At the r2SCAN+rVV10 level, S3 Se1 Ti1 V1 (Pm, No. 6) (remark: another spin order may be lower) shows a total spin moment of 1.10 μB/formula unit.
At the r²SCAN level, Co3 N1 Zn1 (Pm-3m, No. 221) shows a total spin moment of 3.57 μB/formula unit.
At the PBE+U level, zircon-type gadolinium orthovanadate (remark: other calculations of this phase find no net moment) shows a magnetic moment per formula unit of 6.99 μB.
According to PBE, BaMg2P2 (P-3m1) has a magnetic moment per formula unit of 0.00 μB.
At the r2SCAN+rVV10 level, La1 Pt1 Sr1 (Pnma, No. 62) shows a magnetic moment of 0.00 μB/formula unit.
At the BLYP level, Li2 Mn1 Se4 Sn1 (I-4, No. 82) shows a M_tot of 0.00 μB per formula unit.
According to PBEsol+SOC, Co9ZnGa2 (P4/mmm) (remark: another spin order may be lower) has a magnetic moment of 12.47 μB per formula unit.
According to r²SCAN, Na7NbO6 (P213) has a magnetic moment of 0.00 μB per formula unit.